First-principles data

crystal, space group, functional, log moment slope with log volume, hydrostatic bulk modulus [GPa]
Sr2ScTiO6, C2/m, DFT-r2SCAN, 0.43, 154
Ti4CoRh3, P4/mmm, DFT-r2SCAN, 2.93, 193
Sr8ZnSn2, C2/m, DFT-r2SCAN, 0.05, 19.1
Eu2Os3B5, C2, DFT-r2SCAN, 0.04, 158
Ba3FeO5, Fmmm, r2SCAN+U, -0.06, 77.0
V2Ni9Pd, P4/mmm, DFT-r2SCAN, 8.17, 224
Mn2Ge, P63/mmc, DFT-r2SCAN, 0.73, 84.4
Ba2Sr7, P-31m, DFT-r2SCAN, 1.56, 10.6
Y3Co2, Pnnm, DFT-r2SCAN, 1.18, 55.3
Ti3Fe2In, P4/mmm, DFT-r2SCAN, 2.20, 113
NiAs-type manganese antimonide, -, DFT-r2SCAN, 0.71, 53.3
Pd4Pt2Ag, R-3m, DFT-r2SCAN, 5.62, 189